Calculated properties

DFT (r2SCAN) run on RuBi6O12 [P-1, no. 2] finished: root mean square displacement (RMSD) of Bi along the crystallographic a axis at 298 K = 0.090 Å, root mean square displacement (RMSD) of Bi along the crystallographic b axis at 298 K = 0.088 Å, root-mean-square displacement of bismuth along the c axis at 298 K = 0.090 Å, root mean square displacement (RMSD) of Ru along the crystallographic a axis at 298 K = 0.089 Å, root mean square displacement (RMSD) of Ru along the crystallographic b axis at 298 K = 0.085 Å, root-mean-square displacement of ruthenium along the c axis at 298 K = 0.085 Å
DFT (r2SCAN) run on MgB9N [R-3m, no. 166] finished: root-mean-square displacement of magnesium along the c axis at 298 K = 0.076 Å, u_rms of Mg perpendicular to c at 298 K = 0.116 Å, root-mean-square displacement of boron along the c axis at 298 K = 0.058 Å, u_rms of B perpendicular to c at 298 K = 0.057 Å, root-mean-square displacement of nitrogen along the c axis at 298 K = 0.063 Å, u_rms of N perpendicular to c at 298 K = 0.048 Å
r2SCAN+rVV10 run on CrGeTe3 (chromium germanium telluride) [R-3, no. 148] finished: root-mean-square displacement of chromium along the c axis at 298 K = 0.123 Å, u_rms of Cr perpendicular to c at 298 K = 0.089 Å, root-mean-square displacement of germanium along the c axis at 298 K = 0.135 Å, u_rms of Ge perpendicular to c at 298 K = 0.094 Å, root-mean-square displacement of tellurium along the c axis at 298 K = 0.123 Å, u_rms of Te perpendicular to c at 298 K = 0.097 Å
r2SCAN+U run on CrYGeO5 [Pbam, no. 55] finished: root mean square displacement (RMSD) of Y along the crystallographic a axis at 298 K = 0.063 Å, root mean square displacement (RMSD) of Y along the crystallographic b axis at 298 K = 0.058 Å, root-mean-square displacement of yttrium along the c axis at 298 K = 0.065 Å, root mean square displacement (RMSD) of Cr along the crystallographic a axis at 298 K = 0.057 Å, root mean square displacement (RMSD) of Cr along the crystallographic b axis at 298 K = 0.054 Å, root-mean-square displacement of chromium along the c axis at 298 K = 0.053 Å
r2SCAN+rVV10 run on Cu2HgSnTe4 [I-42m] finished: root-mean-square displacement of copper along the c axis at 298 K = 0.145 Å, u_rms of Cu perpendicular to c at 298 K = 0.137 Å, root-mean-square displacement of mercury along the c axis at 298 K = 0.148 Å, u_rms of Hg perpendicular to c at 298 K = 0.159 Å, root-mean-square displacement of tin along the c axis at 298 K = 0.109 Å, u_rms of Sn perpendicular to c at 298 K = 0.115 Å
DFT (r2SCAN) run on InPd2Zr2Sb [I-42d, no. 122] finished: root-mean-square displacement of antimony along the c axis at 298 K = 0.072 Å, u_rms of Sb perpendicular to c at 298 K = 0.070 Å
DFT (r2SCAN) run on Cu4Zr3Si4 [Immm, no. 71] finished: root mean square displacement (RMSD) of Zr along the crystallographic a axis at 298 K = 0.062 Å, root mean square displacement (RMSD) of Zr along the crystallographic b axis at 298 K = 0.080 Å, root-mean-square displacement of zirconium along the c axis at 298 K = 0.061 Å, root mean square displacement (RMSD) of Cu along the crystallographic a axis at 298 K = 0.090 Å, root mean square displacement (RMSD) of Cu along the crystallographic b axis at 298 K = 0.073 Å, root-mean-square displacement of copper along the c axis at 298 K = 0.092 Å
DFT (r2SCAN) run on rhombohedral cadmium metastannate finished: root-mean-square displacement of cadmium along the c axis at 298 K = 0.086 Å, u_rms of Cd perpendicular to c at 298 K = 0.079 Å, root-mean-square displacement of tin along the c axis at 298 K = 0.074 Å, u_rms of Sn perpendicular to c at 298 K = 0.061 Å, root-mean-square displacement of oxygen along the c axis at 298 K = 0.088 Å, u_rms of O perpendicular to c at 298 K = 0.079 Å
DFT (r2SCAN) run on RuCuCa2O6 [P2_1/c, no. 14] finished: root mean square displacement (RMSD) of Ca along the crystallographic a axis at 298 K = 0.082 Å, root mean square displacement (RMSD) of Ca along the crystallographic b axis at 298 K = 0.079 Å, root-mean-square displacement of calcium along the c axis at 298 K = 0.083 Å, root mean square displacement (RMSD) of Cu along the crystallographic a axis at 298 K = 0.064 Å, root mean square displacement (RMSD) of Cu along the crystallographic b axis at 298 K = 0.064 Å, root-mean-square displacement of copper along the c axis at 298 K = 0.063 Å
DFT (r2SCAN) run on orthorhombic cobalt ditelluride [Pnnm, no. 58] finished: root mean square displacement (RMSD) of Co along the crystallographic a axis at 298 K = 0.078 Å, root mean square displacement (RMSD) of Co along the crystallographic b axis at 298 K = 0.078 Å, root-mean-square displacement of cobalt along the c axis at 298 K = 0.078 Å, root mean square displacement (RMSD) of Te along the crystallographic a axis at 298 K = 0.077 Å, root mean square displacement (RMSD) of Te along the crystallographic b axis at 298 K = 0.075 Å, root-mean-square displacement of tellurium along the c axis at 298 K = 0.081 Å
DFT (r2SCAN) run on Zr2RuPdSb2 [I-42d] finished: root-mean-square displacement of zirconium along the c axis at 298 K = 0.065 Å, u_rms of Zr perpendicular to c at 298 K = 0.065 Å, root-mean-square displacement of ruthenium along the c axis at 298 K = 0.063 Å, u_rms of Ru perpendicular to c at 298 K = 0.064 Å, root-mean-square displacement of palladium along the c axis at 298 K = 0.070 Å, u_rms of Pd perpendicular to c at 298 K = 0.069 Å
r2SCAN+U run on LaUO2Cl2 [P4mm] finished: root-mean-square displacement of lanthanum along the c axis at 298 K = 0.080 Å, u_rms of La perpendicular to c at 298 K = 0.075 Å, root-mean-square displacement of uranium along the c axis at 298 K = 0.076 Å, u_rms of U perpendicular to c at 298 K = 0.078 Å, root-mean-square displacement of oxygen along the c axis at 298 K = 0.094 Å, u_rms of O perpendicular to c at 298 K = 0.089 Å
DFT (r2SCAN) run on AlBaH5 [Pna2_1, no. 33] finished: root mean square displacement (RMSD) of Ba along the crystallographic a axis at 298 K = 0.112 Å, root mean square displacement (RMSD) of Ba along the crystallographic b axis at 298 K = 0.108 Å, root-mean-square displacement of barium along the c axis at 298 K = 0.103 Å, root mean square displacement (RMSD) of Al along the crystallographic a axis at 298 K = 0.095 Å, root mean square displacement (RMSD) of Al along the crystallographic b axis at 298 K = 0.098 Å, root-mean-square displacement of aluminum along the c axis at 298 K = 0.094 Å
DFT (r2SCAN) run on CdCu2SiSe4 [Pmn2_1, no. 31] finished: root mean square displacement (RMSD) of Cu along the crystallographic a axis at 298 K = 0.134 Å, root mean square displacement (RMSD) of Cu along the crystallographic b axis at 298 K = 0.141 Å, root-mean-square displacement of copper along the c axis at 298 K = 0.129 Å, root mean square displacement (RMSD) of Cd along the crystallographic a axis at 298 K = 0.133 Å, root mean square displacement (RMSD) of Cd along the crystallographic b axis at 298 K = 0.136 Å, root-mean-square displacement of cadmium along the c axis at 298 K = 0.125 Å
DFT (r2SCAN) run on Ga6Ca5O14 [Cmc2_1, no. 36] finished: root mean square displacement (RMSD) of O along the crystallographic a axis at 298 K = 0.100 Å, root mean square displacement (RMSD) of O along the crystallographic b axis at 298 K = 0.102 Å, root-mean-square displacement of oxygen along the c axis at 298 K = 0.086 Å
r2SCAN+U run on Co3O2F4 [P21/c] finished: root mean square displacement (RMSD) of F along the crystallographic a axis at 298 K = 0.095 Å, root mean square displacement (RMSD) of F along the crystallographic b axis at 298 K = 0.098 Å, root-mean-square displacement of fluorine along the c axis at 298 K = 0.086 Å